BiCoIrO₆ in P4₂nm, no. 102
functional: r2SCAN+U
distance to the convex hull: 23 meV per atom
density: 8.72 g/cm3
ΔE_f with SOC: -1.040 eV per atom

La2SeSF2 in P4mm
functional: r²SCAN
distance to the convex hull: 14 meV per atom
E_coh per atom: 5.90 eV per atom
density: 5.94 g/cm3

C16H14OS in Pc
functional: r2SCAN+rVV10
distance to the convex hull: 166 meV per atom
E_coh per atom: 5.12 eV per atom
density: 1.39 g/cm3

CuAs₂F₈ in C2/m, no. 12
functional: r2SCAN+U+rVV10
distance to the convex hull: 120 meV per atom
density: 3.67 g/cm3

Ba₃Tm₂O₅Cl₂ in I4/mmm, no. 139
functional: r²SCAN
remark: 4f levels left out
distance to the convex hull: 0.0 meV per atom
density: 6.34 g/cm3

C12H12CdI2N6 in P-1
functional: r2SCAN+rVV10
distance to the convex hull: 249 meV per atom
E_coh per atom: 4.68 eV per atom
density: 2.58 g/cm3
ΔE_f with SOC: -0.022 eV per atom

CuN3 in I41/amd
functional: r2SCAN+rVV10
distance to the convex hull: 598 meV per atom
E_coh per atom: 4.07 eV per atom
density: 3.85 g/cm3
experimental value: CuN3 (tetragonal, I41/a): density 3.26 g/cm³ (298 K)

CsAgUSe3 in Cmcm
functional: r2SCAN+rVV10
distance to the convex hull: 0.0 meV per atom
E_coh per atom: 4.32 eV per atom
density: 6.59 g/cm3
ΔE_f with SOC: -1.310 eV per atom

NaBiGeO₄ in Pnma, no. 62
functional: r²SCAN
distance to the convex hull: 1 meV per atom
E_coh per atom: 4.37 eV per atom
density: 5.98 g/cm3
ΔE_f with SOC: -1.641 eV per atom

Ni(IO₃)₂·2H₂O in Pbca, no. 61
functional: r2SCAN+rVV10
distance to the convex hull: 0.0 meV per atom
E_coh per atom: 3.44 eV per atom
density: 4.18 g/cm3
ΔE_f with SOC: -0.772 eV per atom
experimental value: density 4.01 g/cm³ (β, 298 K, pycnometry in toluene), formation enthalpy -263.9 kcal/mol for Ni(IO3)2(H2O)2, or -0.7629 eV/atom (β, 298 K)

YCu₃Rh₄O₁₂ in Im-3, no. 204
functional: r²SCAN
distance to the convex hull: 26 meV per atom
E_coh per atom: 4.83 eV per atom
density: 7.23 g/cm3

Ba₄Ti₁₁O₂₆ in P1, no. 1
functional: r²SCAN
distance to the convex hull: 23 meV per atom
E_coh per atom: 6.63 eV per atom
density: 4.64 g/cm3

C₃₀H₄₀Br₂O₂S₂ in P-1, no. 2
functional: r2SCAN+rVV10
distance to the convex hull: 132 meV per atom
E_coh per atom: 4.59 eV per atom
density: 1.56 g/cm3

Fr₃NpF₇ in Cm, no. 8
functional: r2SCAN+U
distance to the convex hull: 0.0 meV per atom
density: 6.09 g/cm3

Li₃CaCuN₂ in Imma, no. 74
functional: r²SCAN
distance to the convex hull: 28 meV per atom
E_coh per atom: 3.44 eV per atom
density: 2.84 g/cm3

thulium oxide selenide in P-3m1, no. 164
functional: r²SCAN
remark: 4f levels left out
distance to the convex hull: 0.0 meV per atom
density: 9.12 g/cm3

Ba3CaLa2Cu6O13 in Cm
functional: r²SCAN
distance to the convex hull: 34 meV per atom
E_coh per atom: 5.11 eV per atom
density: 6.15 g/cm3

InTiF5 in Immm
functional: r2SCAN+U
distance to the convex hull: 85 meV per atom
density: 3.19 g/cm3

SrCuSF in P4/nmm, no. 129
functional: r²SCAN
distance to the convex hull: 0.0 meV per atom
E_coh per atom: 4.69 eV per atom
density: 5.01 g/cm3

CdZnMnTe₃ in Imm2, no. 44
functional: r2SCAN+rVV10
distance to the convex hull: 18 meV per atom
E_coh per atom: 2.85 eV per atom
density: 5.48 g/cm3
ΔE_f with SOC: -0.512 eV per atom

CaMg6ZnO8 in P4/mmm
functional: r²SCAN
distance to the convex hull: 84 meV per atom
E_coh per atom: 5.04 eV per atom
density: 3.93 g/cm3

C₁₄H₁₁Cl₂NO in P-1, no. 2
functional: r2SCAN+rVV10
distance to the convex hull: 253 meV per atom
E_coh per atom: 5.07 eV per atom
density: 1.55 g/cm3

Y2Ni2O7 in Fd-3m
functional: r2SCAN+U
distance to the convex hull: 66 meV per atom
density: 5.73 g/cm3

CsPt₂Se₃ in R-3m, no. 166
functional: r2SCAN+rVV10
distance to the convex hull: 0.0 meV per atom
E_coh per atom: 4.28 eV per atom
density: 7.55 g/cm3
ΔE_f with SOC: -0.733 eV per atom